Computed values

## hexagonal BO₉Pr₃W(10-10) surface (P6₃), top layer 2 O, then O
r²SCAN results
vertical relaxation of surface oxygen (negative towards the centre of the slab): -0.02 Å

## triclinic AuO₈RbS₂ (P-1)
BSE on r²SCAN results
sulfur K-edge XANES linear dichroic signal: 0.97 Mb
redshift of the first sulfur K-edge peak from the conduction band onset by the Bethe-Salpeter equation: -2.2 eV

## trigonal GaInP₂ (P3m1), 1:1 superlattice
GFN1-xTB (tight binding) results
average volume per atom: 24 Å³/atom

## arsenic-sulfur glass (16 at.% As and 84 at.% S)
r²SCAN results
remark: a learned potential made the glass
static dielectric constant: 5.547

## CaYZn4 (F-43m)
PET-OMat-S (machine-learned potential) results
longitudinal sound velocity vl (polycrystalline): 4.173 km/s
vt (polycrystal): 2.308 km/s
θD from elastic constants: 283.5 K

## tetragonal CuPt₂W (P4/mmm)
LDA results
average volume per atom: 14 Å³/atom

## trigonal C₂Ge₂NbTa₃ (P3m1)
r²SCAN results
average Ta Bader charge: 1.51 e
average Nb Bader charge: 1.38 e
average Ge Bader charge: -0.98 e
average C Bader charge: -1.97 e

## monoclinic HfO₂, V_Hf center
r²SCAN results
remark: v_Hf(-4) may not be converged
metastable (3−/4−) CTL above the VBM: 1.15 eV